According to DFT-r2SCAN, CuHgZnGaTe4 in I-4 has a unit cell volume of 471.8 Å³ and a number of formula units Z of 2.

At the rVV10 level, monoclinic CaSnI4 in C2/m shows a cell volume of 489.4 Å³ and a number of formula units Z of 2.

At the DFT-PBE level, rock salt chromium(III) nitride in Fm-3m (remark: not the ground state) shows a cell volume V of 71.48 Å³ and a number of atoms in the cell of 8.

At the DFT-HSE06 level, tetragonal Ag2Al in I4/mmm shows a unit cell volume of 99.67 Å³ and a number of atoms in the cell of 6.

At the r²SCAN+rVV10 level, V2Co3Al in P4/mmm shows a cell volume of 70.71 Å³ and a number of formula units Z of 1.

At the DFT-HSE06 level, orthorhombic LaIrPd in Imma shows a volume of the unit cell (Z = 4) of 230.3 Å³ and a volume per atom of 19.19 Å³.

At the PBEsol+D3(BJ) level, rock salt magnesium monoxide shows a unit cell volume (8 atoms) of 73.95 Å³.

According to DFT-HSE06, Ba2TiSnO6 in Fm-3m has a unit cell volume of 531.6 Å³ and a number of atoms in the cell of 40.

At the r²SCAN+D3(BJ)-ATM level, Y2IrRh in Fm-3m shows a cell volume V of 315.6 Å³ and a number of atoms in the cell of 16.

According to DFT-r2SCAN, orthorhombic Fe8Ga2C in Cmmm has a cell volume V (22 atoms) of 255.4 Å³.

According to DFT-r2SCAN, Pb2SnO4 in P42/mbc has a cell volume of 492.2 Å³ and a number of atoms in the cell of 28.

According to MACE-MPA-0 (machine-learned potential), trigonal La2CuAl3 in P3m1 has a unit-cell volume (6 atoms) of 139.5 Å³.

According to DFT-PBEsol, BaGd2O3 in P-3m1 (remark: not the ground state) has a unit-cell volume (6 atoms) of 95.22 Å³.

At the DFT-HSE06 level, wilkmanite (Ni3Se4) in C2/m shows a unit cell volume (Z = 2) of 230.1 Å³.

At the PET-OMat-S+D3(BJ) (machine-learned potential) level, tetragonal In2AlPAs2 in I-4m2 shows a cell volume V (12 atoms) of 305.9 Å³.

At the DFT-PBE level, wurtzite gallium monoarsenide in P6_3mc shows a cell volume V of 95.99 Å³ and a number of formula units Z of 2.

At the DFT-HSE06 level, NaLaZr2O6 in Pmn21 shows a cell volume (Z = 2) of 267.5 Å³.

According to MACE-MPA-0 (machine-learned potential), tetragonal TiNbO4 in I-4m2 has a volume of the unit cell of 150.1 Å³, a number of formula units Z of 2 and a volume per atom of 12.50 Å³.

According to r²SCAN+rVV10, orthorhombic Sr2SnSe3S in Ama2 has a conventional cell volume of 818.7 Å³ and a number of atoms in the cell of 28.

According to PBE+U, hexagonal GdMn6Ge6 in P6/mmm has a unit cell volume of 190.8 Å³, a number of atoms in the cell of 13 and a volume per atom of 14.68 Å³.

According to DFT-r2SCAN, rhombohedral CdIn4P4S in R3m has a cell volume (hexagonal axes) of 770.7 Å³ and a number of atoms in the cell of 30.

At the DFT-r2SCAN level, tetragonal Sr29Sm2O32 in I4/mmm shows a unit cell volume of 2180 Å³ and a number of atoms in the cell of 126.

According to DFT-PBE, Ba2HoBiO6 in Fm-3m has a unit cell volume (40 atoms) of 650.0 Å³.

At the BEEF-vdW level, InB4N2P3 in R3m shows a unit-cell volume (hexagonal axes) of 346.4 Å³ and a number of formula units Z of 3.

According to SevenNet-0 (machine-learned potential), tetragonal UFeGa5 in P4/mmm has a cell volume V (7 atoms) of 121.7 Å³.

At the DFT-PBE level, B2 iron rhodium in Pm-3m shows a unit cell volume of 27.25 Å³ and a number of formula units Z of 1.

According to DFT-r2SCAN, hexagonal ScTiPt in P-62m has a unit cell volume of 166.8 Å³ and a number of formula units Z of 3.

At the r²SCAN+rVV10 level, orthorhombic MgCdS2 in Cmmm shows a unit cell volume (16 atoms) of 397.0 Å³ and a volume per atom of 24.81 Å³.

At the DFT-r2SCAN level, monoclinic Nd2MnTiO6 in P2_1/c shows a cell volume V of 247.4 Å³, a number of formula units Z of 2 and a volume per atom of 12.37 Å³.

At the DFT-r2SCAN level, Fe3GaSi2 in P6/mmm shows a unit cell volume (6 atoms) of 80.94 Å³.

According to DFT-PBE, hexagonal Nb2Ni12P7 in P-6 has a cell volume V (21 atoms) of 244.9 Å³ and a volume per atom of 11.66 Å³.

At the DFT-r2SCAN level, cubic PbNbS3 in Pm-3m shows a volume of the conventional unit cell (Z = 1) of 112.7 Å³.